First-principles data

## trigonal MgBe$_2$P$_2$ (P$\bar{3}$m1)
PET-OMat-S (machine-learned potential) results
lowest zone-center optical phonon frequency (negative if imaginary): 158.4 cm⁻¹
direction-averaged lattice contribution to the thermal conductivity at room temperature: 12.90 W/mK
lattice thermal conductivity perpendicular to the c axis at room temperature: 14.18 W/mK
κ$_L$ along the c axis at room temperature: 10.33 W/mK
κ$_l$,avg (300 K, no isotope scattering): 13.26 W/mK

## tetragonal V$_6$AlGa (P$\bar{4}$m2), -1% biaxial strain in the (001) plane
PET-OMat-S (machine-learned potential) results
remark: doubtful: this method may have relaxed the cell to another structure than the given one
ΔE vs. the undeformed cell: 2.433 meV/atom
mean biaxial stress (tension positive): -2.943 GPa

## tetragonal NaLiCd$_2$Al$_2$F$_{12}$ (I4$_1$/acd)
hybrid DFT (HSE06) results
calculated E$_g$: 7.09 eV

## In2CaBaCl6 (No. 146)
r2SCAN+rVV10 results
average volume per atom: 30.7 Å3/atom

## BaSr4O5 (R-3m)
r2SCAN+U results
average volume per atom: 17.9 Å3/atom

## rhombohedral BeCdZn$_2$Te$_4$ (R3m)
MACE-MPA-0 (machine-learned potential) results
lowest zone-center optical phonon frequency (negative if imaginary): 26.93 cm⁻¹

## Cs2NaBiBr6 (P21/c, no. 14)
hybrid DFT (HSE06) results
calculated E$_g$^dir: 4.15 eV
calculated band gap with SOC: 3.14 eV
calculated minimum direct band gap with spin-orbit coupling: 3.14 eV

## BiGa2Al(BO3)4 (C2)
DFT (r2SCAN) results
strongest infrared line wavenumber: 1223 cm⁻¹
infrared intensity I$_{IR}$ of the strongest IR-active phonon: 2423 km/mol
summed IR intensity ΣI_IR: 18875 km/mol
highest polar longitudinal optical phonon frequency: 1441 cm⁻¹

## K2NbF7 (P21/c)
DFT (r2SCAN) results
root-mean-square displacement of fluorine atoms along a at 298 K: 0.171 angstrom
b-axis RMS displacement of F at 298 K: 0.170 angstrom
rms displacement of F along c at 298 K: 0.168 angstrom

## monoclinic ScIrCl$_6$ (C2)
r2SCAN+rVV10 shifted to the HSE06 gap results
refractive index along c* at a wavelength of 589 nm: 2.02
refractive index along the a axis at 589 nm: 2.12
refractive index at 589 nm for light polarized along b: 2.12

## monoclinic Zr$_2$CoAs (P2$_1$/m)
DFT (r2SCAN) results
elastic constant C$_{46}$: 8.9 GPa

## NiPdTe6 (R-3)
r2SCAN+rVV10 results
unscreened free-carrier plasma energy ħω_p: 4.20 eV
minimum unscreened ħω_p over polarizations: 3.76 eV
lowest plasmon excitation energy: 17.52 eV
negative of the ratio of the real to the imaginary part of the permittivity at 633 nm: 0.57
opaque-surface solar absorptance α$_{sol}$: 27 %
fraction of daylight transmitted by a 10-nm-thick film: 16 %

## cubic Cs$_2$LiAlCl$_6$ (Fm$\bar{3}$m), +2.25% biaxial strain in the (111) plane, other dimensions held
PET-OMAD-S+D3(BJ) (machine-learned potential) results
lowest zone-center optical phonon frequency (negative if imaginary): 58.08 cm⁻¹

## monoclinic TlLaSiS$_4$ (P2$_1$)
r2SCAN+rVV10 results
convex hull distance ΔE$_{hull}$: 0.0 meV/atom
cohesive energy E$_c$: 4.81 eV per atom
crystal density: 4.67 g cm⁻³
formation enthalpy with spin-orbit coupling: -1.398 eV per atom

## hexagonal La2O3 (P-3m1), -1% uniaxial strain along [1-100]
HSE06+BSE results
remark: doubtful
electron–hole binding energy of the lowest direct excitonic state: 0.487 eV
refractive index at 589 nm including excitonic effects: 2.207
experiment: unstrained La2O3 (P-3m1): refractive index 1.89 (at 2000 nm)

## tetragonal Ta$_2$Ni(101)/cubic HfO$_2$(110)
r2SCAN+rVV10 with HSE06 band edges results
remark: this method failed a lab check: a barrier's change between two metals on one substrate
E$_c$ − E$_F$ at the interface: 1.45 eV
E$_F$ − E$_v$ at the interface: 3.98 eV